Crystal  Space group  System  Functional  Remark  WF [eV]
rhombohedral Y2Zn2Zr3  R3m, #160  (0001)-oriented surface, top layer a half layer of Zn, then Y  r2SCAN meta-GGA  -  3.0
tetragonal AlIrPtTi  I-4m2, #119  (0 0 1)-oriented surface, top layer a half layer of TiAl, then IrPt  r2SCAN meta-GGA  -  3.6
tetragonal Al2MnNi  I4/mmm, #139  (1 1 2)-oriented surface  r2SCAN meta-GGA  -  4.5
LaSb  -  (110)-oriented film, thickness ≈ 15 Å, Y substituted for the outermost La  r2SCAN meta-GGA  doubtful  3.8
orthorhombic Hf6NZr3  Cmc21, #36  (1 3 0)-oriented surface  r2SCAN meta-GGA  -  3.1
LaNi2Sn2  I4/mmm  (101) surface, ending in La over Ni  r2SCAN meta-GGA  -  2.4
orthorhombic Al6Fe6Ti  Immm, #71  (1 0 1)-oriented surface, top layer TiFe2Al2, then 2 Al  r2SCAN meta-GGA  -  4.4
Al4CoCuRu2  -  (110)-oriented film, thickness ≈ 8 Å, Ag substituted for the outermost Al  DFT (PBEsol)  -  4.7
tetragonal NSc2Sn2Ti2  I4/mmm, #139  (0 0 1)-oriented surface, 22.1 Å slab  DFT-LDA  -  3.8
S2Se2TaW  -  neutral v_Se defect (next to 1 Ta and 2 W) in a sheet, 36-atom supercell  HSE06 hybrid DFT  doubtful  5.7
trigonal RbSb2Zn2  P-3m1, #164  (01-11)-oriented surface  r2SCAN meta-GGA  -  3.9
cubic IrMgNiSc  F-43m, #216  (1 1 0)-oriented surface, 4.4 Å slab  vdW-DF3-opt2  -  3.8
V3Cu  Cmmm  (010) surface, 7.8 Å film  vdW-DF-C09  -  4.2
Ca2PdGe3  P6/mmm  (10-10) surface, ending in PdGe over 2 Ge  r2SCAN meta-GGA  -  4.9
Sc4SiS2  Cmcm  (001) surface, ending in ScSi over Sc  r2SCAN meta-GGA  -  3.2
cubic AuInTi  F-43m, #216  (1 0 0)-oriented surface, top layer a half layer of Au, then TiIn  r2SCAN meta-GGA  -  4.3